We ran r²SCAN on 15R-ZnS(01-12) (#160) (outermost layer a half layer of S, subsurface Zn, S and Zn and, on the other side, outermost layer a half layer of S, subsurface Zn, S, Zn and S) and found that its mean surface energy is 0.72 J/m², its filled surface states above valence top is 0.70 eV, its empty surface states below conduction bottom is 0.18 eV and its mean tensile surface stress averaged over directions is 0.0 N/m. When GaIn2BSb2As2 (#25) is calculated with PET-OMAD-S (machine-learned potential), the shear modulus (Hill average) is 26.22 GPa, the Young's modulus (Hill average) is 68.27 GPa, the Poisson's ratio (Hill average) is 0.302, the Vickers hardness (empirical estimate) is 3.960 GPa, the longitudinal speed of sound in a polycrystal is 4.003 km/s and the transverse speed of sound in a polycrystal is 2.133 km/s. When AuScO2 (#194) ((0001) biaxial strain, ε = +0.5%) is calculated with PET-OMat-S (machine-learned potential), the energy relative to the unstrained cell is 0.383 meV/atom and the mean in-plane stress, positive in tension is 0.863 GPa. We ran r2SCAN with spin–orbit coupling on AsSe2 (#5) and found that its undoped Seebeck coefficient (600 K) is 283 μV/K and its undoped Seebeck coefficient (900 K) is 192 μV/K. We ran r2SCAN with HSE06 band edges on the point defect N_O in Sn7Ti3O20 (#65) (4h site at (0.19, 0, 0.5), under the most favorable growth conditions for the defect) and found that its formation energy with Fermi level at valence band top (charge 0) is 2.76 eV and its formation energy with Fermi level at valence band top (charge -1) is 4.75 eV. When NiBa3Sb2O9 (#164) is calculated with r2SCAN+U, the electron effective mass is 0.25 m_e. When Mn on Sn's site in TiSn7O16 (Immm) (site 2c at 0.5 0.5 0) is calculated with r2SCAN with HSE06 band edges, the emission width at 300 K (hole capture at charge -1) is 0.64 eV. We ran r²SCAN on In4PdCa(010) (#63) (outermost layer In, subsurface Ca) and found that its work function is 3.92 eV.